HISS predicts that Na2CuBi (space group Cmcm) has a conventional cell volume of 420.0 Å³ and a number of formula units Z of 4.
DFT (PBEsol) gives GaBAsSb (space group P3m1) a conventional cell volume (4 atoms) of 79.56 Å³.
DFT (r2SCAN) predicts that Ca2IrCuN (space group P4/mmm) has a conventional cell volume of 93.00 Å³ and a number of formula units Z of 1.
DFT (PBEsol) gives TiCo4Ni3Si4 (space group Pm) a conventional cell volume of 131.4 Å³, a number of formula units Z of 1 and a volume per atom of 10.95 Å³.
DFT (r2SCAN) predicts that TlPbBiMg3In2O12 (space group R3) has a conventional cell volume (hexagonal axes, 60 atoms) of 737.4 Å³ and a volume per atom of 12.29 Å³.
PET-OMat-S (machine-learned potential) predicts that Zr2NbFe2 (space group Immm) has a conventional cell volume of 172.1 Å³, a number of atoms in the cell of 10 and a volume per atom of 17.21 Å³.
DFT (PBEsol) gives LiVPt2 (space group P4/mmm) a conventional cell volume (4 atoms) of 53.26 Å³.
r2SCAN+D3(BJ) predicts that HfZr3S2Se4Te2 (space group Cm) has a conventional cell volume (24 atoms) of 639.5 Å³ and a volume per atom of 26.65 Å³.
DFT (PBEsol) predicts that CdOsBr6 (space group R-3) has a conventional cell volume (hexagonal axes) of 621.3 Å³ and a number of formula units Z of 3.
PET-OMAD-S (machine-learned potential) predicts that Hg4S3Se (space group Pm) has a conventional cell volume of 209.2 Å³ and a number of formula units Z of 1.
r2SCAN+rVV10 gives Be2B3 (space group R-3m) a conventional cell volume (hexagonal axes, Z = 3) of 106.8 Å³.
DFT (LDA) predicts that Ca4N2HCl (space group R-3m) has a conventional cell volume (hexagonal axes, 24 atoms) of 394.3 Å³.
PBE+D3(BJ) gives Sn2PtS2Se4 (space group Cm) a conventional cell volume (18 atoms) of 410.1 Å³.
DFT (r2SCAN) predicts that Mg2RuIrO6 (space group R3) has a conventional cell volume (hexagonal axes, 30 atoms) of 310.8 Å³ and a volume per atom of 10.36 Å³.
DFT (r2SCAN) predicts that Mg4PdGa2 (space group Cmmm) has a conventional cell volume of 261.8 Å³ and a number of formula units Z of 2.
PW91 predicts that InAgO (space group Cmme) has a conventional cell volume of 226.6 Å³ and a number of atoms in the cell of 12.